Simulation summary

## Zn2TiGeN4 (#7)
r2SCAN results
compression modulus: 177 GPa

## Y6AsP5 (#12)
r2SCAN results
compression modulus: 88 GPa